## Ti5RuRh4 (space group P4/mmm)
r2SCAN results
CIE L*: 73
a* coordinate in CIELAB color space: 1
CIELAB b*: -4
metric chroma C*_ab: 4

## ZrCoNi4 intermetallic (space group F-43m, #216)
r2SCAN results
calculated VBM–CBM gap: 0.00 eV

## ZrFeSi (space group P4/nmm)
r2SCAN results
Curie temperature: 890 K
mean-field transition temperature T_MF: 1520 K
Curie-Weiss temperature θ_CW: 1520 K
width of the magnon spectrum: 638 meV

## tin lead silicide Sn3Pb2Si3 (space group P3m1, #156)
PET-OMAD-S (machine-learned potential) results
cell volume per atom: 30.1 Å3/atom

## cadmium tantalum niobium oxide Cd2TaNbO6 (space group P3, #143)
r2SCAN with independent particles and HSE06's gap, where absorption reaches 1 per μm results
remark: by direct transitions alone, 0.27 eV above the indirect gap
photon energy at which the absorption coefficient reaches 1 μm⁻¹: 3.21 eV

## Cd3 S2 Te1 (space group I-4m2, #119)
PBEsol results
min. optical phonon freq. at Γ (imag. as negative): 37.83 cm-1
average lattice thermal conductivity at 300 K: 4.492 W/(m·K)
κ_ph(300 K) perpendicular to the c axis: 5.164 W/(m·K)
mean κ_lat of the monoisotopic crystal at T = 300 K: 4.574 W/(m·K)

## amorphous Nb33Al29Ti20Ge18 oxide
r2SCAN+rVV10 results
remark: a learned potential made the glass
density: 4.09 g/cm³

## As3 Cl1 Hg2 (space group C2/c, #15)
r2SCAN+rVV10 results
cell volume per atom: 24.7 Å3/atom

## GaO (space group Imm2)
r2SCAN results
Kurtz–Perry effective second-harmonic generation coefficient d_KP: 2.62 pm/V
d_max for E(2ω) ∥ E(ω): 3.47 pm/V
Miller's delta: 0.088 pm/V

## nickel scandium gallium oxide NiScGaO4 (space group Imma, #74)
r2SCAN+U results
rms displacement of Ga along the a axis at 298 K: 0.059 Å
rms displacement of Ga along the b axis at 298 K: 0.062 Å
298 K rms displacement ⟨u_c²⟩^(1/2) of gallium atoms: 0.062 Å
rms displacement of O along the a axis at 298 K: 0.069 Å
rms displacement of O along the b axis at 298 K: 0.069 Å
298 K rms displacement ⟨u_c²⟩^(1/2) of oxygen atoms: 0.070 Å

## cesium yttrium uranium selenide Cs3YU2Se6 (space group C2/m, #12)
r2SCAN+rVV10 results
ΔE_f: -1.76 eV per atom

## zirconium zinc germanide ZrZn2Ge (space group P4/mmm, #123)
r2SCAN results
calculated VBM–CBM gap: 0.00 eV

## As3 P1 Sn2 Zn2 (space group C2, #5)
r2SCAN+rVV10 results
electron band mass: 0.05 m₀

## AgTaTeO6 (space group P-31c), at 300 K
r2SCAN results
a-axis lattice thermal conductivity: 3.0 W/(m·K)
κ_L,b: 3.0 W/(m·K)
LTC along the c-axis: 0.77 W/(m·K)

## Y8C3NSe3 (space group R-3m)
r2SCAN results
avg. Im ε_inter for λ from 800 to 2500 nm: 6.0

## B2 Fe1 O4 (space group P-1, #2), (010) surface, outermost layer O, subsurface B, from the bulk band edges
r2SCAN+U results
surface ionization potential (IP): 6.29 eV

## CuC3NH4I (space group P-1), N vacancy
r2SCAN+rVV10 with HSE06 band edges results
acceptor level (−/0) above E_v: 1.27 eV
acceptor level (−/0) below E_c: 0.75 eV

## ScReMn2Fe6Ge2 (space group P3m1)
rVV10 results
remark: the magnetic order is undecided
net magnetization: 1.30 Bohr magnetons per atom

## PtTeCl2 (space group P21/m)
r2SCAN+rVV10 results
energy above hull (E_hull): 7 meV per atom
cohesive energy of the solid: 3.44 eV per atom
density: 6.47 g/cm³
formation energy with SOC: -0.604 eV per atom

## lanthanum bismuth oxide La3BiO (space group Pm-3m, #221)
r2SCAN+rVV10 results
ΔE_f: -1.71 eV per atom

## C6 Cs2 K1 N6 Rh1 (space group P2_1/c, #14), electrons
HSE06 with spin–orbit coupling results
remark: The electrons are so heavy that they may hop rather than move in bands, which the calculation assumes
thermopower at 900 K for a doping level of 1e+18 cm⁻³: -795 uV/K
thermopower at 900 K for a doping level of 1e+19 cm⁻³: -596 uV/K
thermopower at 900 K for a doping level of 1e+20 cm⁻³: -398 uV/K
thermopower at 900 K for a doping level of 1e+21 cm⁻³: -194 uV/K

## calcium bismuth oxide CaBi3O6 (space group R-3, #148), holes
r2SCAN with spin–orbit coupling results
remark: The undoped crystal's own electrons and holes change the coefficient by 10 μV/K or more up to 10²¹ per cm³ at 300 K, up to 10²¹ at 600 K and up to 10²¹ at 900 K, and the second set's often at heavier doping and lower temperature too. Those values hang on the overlap, and on giving electrons and holes the same relaxation time. r2SCAN can close a real gap. HSE06 gives these bands no gap
thermopower at 900 K for a doping level of 1e+18 cm⁻³: 20 uV/K
thermopower at 900 K for a doping level of 1e+19 cm⁻³: 20 uV/K
thermopower at 900 K for a doping level of 1e+20 cm⁻³: 18 uV/K
thermopower at 900 K for a doping level of 1e+21 cm⁻³: 3 uV/K

## nickel tungsten oxide NiWO4 (space group P2_1/c, #14)
r2SCAN+U results
B/G: 1.99
longitudinal sound velocity v_L: 6.39 km s⁻¹
v_t: 3.50 km s⁻¹
v_m: 3.91 km s⁻¹
Debye temperature T_D: 524 K
minimum lattice thermal conductivity κ_min: 1.5 W/(m·K)

## yttrium indium neptunium oxide Y2InNpO8 (space group Cmmm, #65)
r2SCAN shifted to the HSE06 gap results
refractive index n_a at 589 nm: 2.19
n_b(589 nm): 2.09
index of refraction along c at a wavelength of 589 nm: 2.25